First-principles data

Formula & Symmetry & Theory & Result \\
\hline
TiMgN$_2$ & #156 & PET-OMat-S (machine-learned potential) & unit-cell volume 44.46 Å³; number of formula units Z 1 \\
FeNiB2 & Pmn21 & r²SCAN & unit cell volume 61.76 Å³; number of atoms in the cell 8 \\
TiSrB$_4$ & #65 & GGA-PBEsol & volume of the conventional unit cell (12 atoms) 128.1 Å³ \\
ZrAg$_2$Sr$_2$Se$_5$ & #12 & GGA-PBEsol & unit cell volume 489.0 Å³; number of atoms in the cell 20 \\